Task: estimate the PBEsol+DMFT result for orthorhombic CaNiSe₂ [Cmcm, No. 63].
Answer: Sommerfeld coefficient 6.284 mJ/(mol K²)

Q: What does PBEsol+DMFT give for cubic MgO₄Ti₂ [Fd3̄m, No. 227] (-1% strain applied along the [001] axis)?
A: The Sommerfeld coefficient is 20.153 mJ/(mol K²).

Q: What does r2SCAN+rVV10 give for trigonal BiHg₂KRbSb [P3m1, No. 156]?
A: The E_hull is 4 meV/atom, the energy of cohesion is 1.84 eV/atom, the Fermi-level density of states is 0.06 per eV per atom, the Sommerfeld constant without mass enhancement is 0.84 mJ/(mol K²), the theoretical density is 6.65 g/cc and the formation energy with SOC is -0.435 eV/atom.

Q: What does PBEsol+DMFT give for a thin (101)-oriented layer of IrNb (slab thickness of about 9 Å)?
A: The Sommerfeld coefficient is 4.180 mJ/(mol K²).

Q: What does r²SCAN give for In2Ir2O7 [Fd-3m]?
A: The isochoric heat capacity C_V at T = 50 K is 43 J/(mol K), the isochoric heat capacity C_V at T = 100 K is 100 J/(mol K), the isochoric heat capacity C_V at T = 200 K is 174 J/(mol K), the isochoric heat capacity C_V at T = 298 K is 213 J/(mol K), the isochoric heat capacity C_V at T = 600 K is 255 J/(mol K) and the isochoric heat capacity C_V at T = 1000 K is 267 J/(mol K).

Q: What does r2SCAN, harmonic give for tetragonal Al₂O₃ [P4/m, No. 83]?
A: The first phonon band gap edge ratio from r2SCAN (upper/lower, 1 when there is no gap) is 1, the zero-point energy (r2SCAN) is 90.9 meV/atom and the S_vib(298 K, r2SCAN) is 61.0 J/(mol K).
Measurements on Al2O3 (phase not stated) find a standard entropy of 50.92 J/(mol K) (298.15 K).

Task: estimate the r2SCAN+U result for monoclinic CoIrO₆Sr₃ [C2/c, No. 15].
Answer: isochoric heat capacity C_V at T = 50 K 45 J/(mol K), isochoric heat capacity C_V at T = 100 K 114 J/(mol K), isochoric heat capacity C_V at T = 200 K 194 J/(mol K), isochoric heat capacity C_V at T = 298 K 229 J/(mol K), isochoric heat capacity C_V at T = 600 K 261 J/(mol K) and isochoric heat capacity C_V at T = 1000 K 270 J/(mol K)

Task: estimate the LDA result for cubic MoV [Pm3̄m, No. 221].
Answer: mean linear thermal expansivity at 300 K 6.055 ppm/°C, overall Grueneisen parameter (T = 300 K) 1.670, constant-pressure heat capacity at 300 K 46.60 J/(mol K) and entropy (298.15 K) 52.64 J/(mol K)

Q: What does PBEsol+DMFT give for trigonal Fe₅S₆ [P3̄1c, No. 163]?
A: The Sommerfeld coefficient is 33.40 mJ/(mol K²).

Q: What does r²SCAN give for hexagonal CaIn₆Pt₄ [P6̄m2, No. 187]?
A: The E_hull is 41 meV/atom, the energy of cohesion is 4.23 eV/atom, the Fermi-level density of states is 0.41 per eV per atom, the Sommerfeld constant without mass enhancement is 10.4 mJ/(mol K²), the theoretical density is 10.95 g/cc and the formation energy with SOC is -0.640 eV/atom.

Q: What does PBEsol give for orthorhombic GeNiTi [Pnma, No. 62]?
A: The wavenumber of the lowest-lying optical phonon at the Brillouin zone centre (negative if imaginary) is 111.4 cm⁻¹, the mean linear thermal expansivity at 300 K is 9.011 ppm/°C, the overall Grueneisen parameter (T = 300 K) is 1.683, the constant-pressure heat capacity at 300 K is 68.91 J/(mol K) and the entropy (298.15 K) is 79.71 J/(mol K).

Q: What does r²SCAN give for tetragonal ordered Pd₃In₀.₇₅Al₀.₂₅ [P4/mmm, No. 123]?
A: The E_hull is 36 meV/atom, the energy of cohesion is 4.25 eV/atom, the Fermi-level density of states is 0.71 per eV per atom, the Sommerfeld constant without mass enhancement is 6.68 mJ/(mol K²) and the theoretical density is 10.95 g/cc.

Q: What does PBEsol+DMFT give for HfZr4TiN6 [P4mm]?
A: The Sommerfeld coefficient is 11.38 mJ/(mol K²).

Q: What does r²SCAN give for D03 Ni₃Sb?
A: The E_hull is 68 meV/atom, the energy of cohesion is 4.19 eV/atom, the Fermi-level density of states is 0.61 per eV per atom, the Sommerfeld constant without mass enhancement is 5.72 mJ/(mol K²), the theoretical density is 9.81 g/cc and the formation energy with SOC is -0.055 eV/atom.
In experiments on Ni3Sb (δ, Pmmn), the formation enthalpy is -0.195 eV/atom.

Q: What does r²SCAN give for tetragonal CrNi₄Zn₃ [P4/mmm, No. 123]?
A: The E_hull is 13 meV/atom, the energy of cohesion is 3.49 eV/atom, the Fermi-level density of states is 0.55 per eV per atom, the Sommerfeld constant without mass enhancement is 10.40 mJ/(mol K²) and the theoretical density is 8.63 g/cc.

Q: What does r2SCAN, quasi-harmonic to first order, at constant pressure, with the electrons' part, if any give for triclinic MgMoO₄ [P1̄, No. 2]?
A: The heat capacity at constant pressure at 300 K (r2SCAN) is 109.8 J/(mol K).
In the lab, MgMoO4 (C2/m) shows a heat capacity of 26.57 cal/(mol K) (298 K).

Q: What does r²SCAN give for monoclinic Al₄IrRh [C2/m, No. 12]?
A: The E_hull is 63 meV/atom, the energy of cohesion is 5.31 eV/atom, the Fermi-level density of states is 0.19 per eV per atom, the Sommerfeld constant without mass enhancement is 2.64 mJ/(mol K²), the theoretical density is 7.98 g/cc and the formation energy with SOC is -0.817 eV/atom.

Q: What does r2SCAN+rVV10 give for a-Si₇₃H₂₇ (2.090 g/cm3) (remark: a learned potential made the glass)?
A: The vibrational entropy S_vib at 300 K is 2.02 k_B per atom and the zero-point energy per atom is 99.2 meV/atom.

Q: What does r2SCAN+rVV10 give for amorphous 67.1SiO₂·9.2La₂O₃·17.3TiO₂·6.4B₂O₃ (remark: a learned potential made the glass)?
A: The vibrational entropy S_vib at 300 K is 1.97 k_B per atom and the zero-point energy per atom is 94.9 meV/atom.

Q: What does r2SCAN, harmonic, at constant volume give for CuNi3O4 [I4/mcm]?
A: The molar heat capacity at constant volume at 298 K (harmonic, r²SCAN) is 164.0 J/(mol K).

Q: What does PBEsol+DMFT give for the (10-10) surface of Ti3Co2Ga3 [P-62m] (11.4 Å film)?
A: The Sommerfeld coefficient is 13.680 mJ/(mol K²).

Q: What does PBEsol+DMFT give for tetragonal Co₅Cr₂Ir [I4/mmm, No. 139]?
A: The Sommerfeld coefficient is 62.024 mJ/(mol K²).

Q: What does r²SCAN give for tetragonal In₁₅LaMg₄ [P4/mmm, No. 123]?
A: The E_hull is 29 meV/atom, the energy of cohesion is 2.50 eV/atom, the Fermi-level density of states is 0.41 per eV per atom, the Sommerfeld constant without mass enhancement is 19.4 mJ/(mol K²) and the theoretical density is 6.55 g/cc.

Q: What does PBEsol+DMFT give for monoclinic CGa₂NV₆ [C2/m, No. 12]?
A: The Sommerfeld coefficient is 22.82 mJ/(mol K²).